compound & space group & case & functional & result \\
\hline
Mg$_2$TaN$_3$ & Cmc2$_1$, No. 36 & - & HSE06 & computed minimum vertical gap between the valence and conduction bands 4.33 eV \\
KFeSe2 & C2/c & transition: Néel & r2SCAN linear response & Weiss constant θ from linear-response J$_{ij}$ -1973 K; width of the magnon spectrum calculated by linear response 209 meV; magnon velocity v$_m$ calculated by the linear-response method 90.0 km s⁻¹ \\